DFT results

compound	symmetry	method	result
zinc-blende gallium nitride	F-43m	revPBE+D3	unit cell volume 95.52 Å³; number of atoms in the cell 8; volume per atom 11.94 Å³
Co2ZrSc	P4/mmm	r2SCAN	unit cell volume 64.00 Å³; number of formula units Z 1
ZnMnW	Ama2	PBEsol	unit cell volume (Z = 8) 307.4 Å³
Ga4InSb3As2	R3m	HSE06	unit cell volume (hexagonal axes) 831.8 Å³; number of formula units Z 3
W3NbS4Se4	Cm	PBE+D3(BJ)	cell volume (Z = 2) 452.8 Å³
Mn6HfGe6	P6/mmm	PET-OMat-S (machine-learned potential)	cell volume V (13 atoms) 183.9 Å³
2H-NbLiS2	-	r2SCAN	unit cell volume 126.9 Å³; number of formula units Z 2; volume per atom 15.86 Å³
InPt4Gd	C222_1	r2SCAN	unit-cell volume 439.4 Å³; number of atoms in the cell 24; volume per atom 18.31 Å³
Mo2SnHfO10	P-1	r2SCAN+D3(BJ)	volume of the unit cell (14 atoms) 213.4 Å³; volume per atom 15.24 Å³
In4Au	Ccce	r2SCAN	conventional cell volume 497.0 Å³; number of formula units Z 4
lithium hexafluoroferrate	P-31c	r2SCAN+U	unit cell volume 206.0 Å³; number of formula units Z 2; volume per atom 10.30 Å³
WCr4O12	C2/c	r2SCAN+U	unit cell volume 1053 Å³; number of atoms in the cell 68
TmNd2Na3Te6	C2/m	r2SCAN+rVV10	unit-cell volume 767.5 Å³; number of atoms in the cell 24; volume per atom 31.98 Å³
perovskite YTiO3	Pnma	HSE06	unit cell volume (20 atoms) 230.0 Å³
CoFeTaTi	F-43m	r2SCAN	cell volume (16 atoms) 221.1 Å³
InBiCsF7	Amm2	HSE06	unit cell volume (20 atoms) 358.6 Å³
Rh2Mo	Cmcm	r2SCAN	cell volume (Z = 4) 170.0 Å³
CoFeCrSi	F-43m	vdW-DF-cx	unit cell volume (Z = 4) 171.6 Å³
TlV2F7	P-1	r2SCAN+rVV10	volume of the conventional unit cell 557.6 Å³; number of formula units Z 4
ordered CuIn0.5Al0.5SeS	P1	PBEsol	cell volume V (8 atoms) 167.3 Å³; volume per atom 20.92 Å³
Ti2CSn MAX phase	-	vdW-DF-cx	conventional cell volume (Z = 2) 117.4 Å³
ScMgSi	I4/mmm	r2SCAN	unit-cell volume 230.5 Å³; number of atoms in the cell 12
ZrYF6	Fm-3m	r2SCAN	cell volume V 629.3 Å³; number of formula units Z 4
AuCa2Sr	P4mm	PET-OMat-S (machine-learned potential)	volume of the unit cell (4 atoms) 140.7 Å³
CdZn2CoMg2	C2/m	HSE06	unit-cell volume 212.3 Å³; number of formula units Z 2
ordered Mo0.5W0.5N2	Pmm2	optB86b-vdW	volume of the unit cell 57.15 Å³; number of atoms in the cell 6
VMg2I6	P-31m	rVV10	cell volume 304.3 Å³; number of atoms in the cell 9
cubic Laves phase Pt2Y	-	LDA	unit cell volume 427.1 Å³; number of atoms in the cell 24
manganese(III) fluoride	C2/m	r2SCAN+U	unit cell volume 191.8 Å³; number of atoms in the cell 16
TiNb2Mo5	Cm	MACE-MPA-0 (machine-learned potential)	volume of the unit cell (16 atoms) 261.2 Å³
InPt2RhY3Ge2	Amm2	r2SCAN	volume of the unit cell 358.9 Å³; number of formula units Z 2; volume per atom 19.94 Å³
Co2Ta	Fd-3m	PBEsol	unit cell volume 292.5 Å³; number of formula units Z 8